r²SCAN+rVV10, from the Fermi surface predicts that Sn2Cu3Sb [P6_3/mmc, #194] has a directionally averaged Drude plasma energy of 7.44 eV.